- LaAgLi2Br6 in R3: r2SCAN+rVV10 electron DOS effective mass 49 m0, electron effective density of states (Nc) at room temperature 8.7e+21 cm^-3, CB1–CB2 separation 0.01 eV, hole effective mass 2.8 m0, m*_DOS,h 4.4 m0, effective valence band density of states (300 K) 2.3e+20 cm^-3
- GaZnCu2Te4 in Fmm2: DFT-PBEsol calculated bandgap energy 0.00 eV
- GaSb3O6 in Cmc21: r2SCANh net spin moment 0.00 Bohr magnetons per atom
- InPt7B2 in C222: DFT-r2SCAN Drude plasma frequency 4.08 eV, Fermi velocity vF (rms) 4.79 ×10⁵ m/s, ρ0λ product 15.3 ×10⁻¹⁶ Ω m², ωp,min 2.90 eV, maximum Drude plasma frequency 4.65 eV, ρλ along the most favorable axis 12.3 ×10⁻¹⁶ Ω m²
- Ba2IrZn2 in C2/m: DFT-r2SCAN average volume per atom 29.6 Å³ per atom
- Sc4Ir5Ga in P4/mmm: DFT-r2SCAN small-sphere absorption in water over the 400–700 nm range 19 μm²/μm³, small-sphere absorption in water over the 700–1350 nm range 4.8 μm²/μm³
- AgInSSe in R-3m, at the lattice parameters of YAgSSe: N12 calculated bandgap energy 0.00 eV
- CuTlAsCl6 in C2: r2SCAN+rVV10 distance to the convex hull 67 meV atom⁻¹, E_coh 2.82 eV/atom, volumetric mass density 3.90 g/cm^3, ΔEf with SOC -0.861 eV/atom
- Nd2Cu2Cd in P4/mbm: DFT-r2SCAN incompressibility 66 GPa
- ZrH2S in R3m: DFT-HSE06 calculated bandgap energy 0.77 eV
- BiPd7As2 in I4/mmm: DFT-r2SCAN DOS(EF) (with SOC) 0.53 per eV per atom
- Hf2SiSe in P63/mmc: DFT-PBEsol volumetric mass density 10.03 g/cm^3, E_compound − E_competing phases 293 meV atom⁻¹, DOS at the Fermi level 0.39 per eV per atom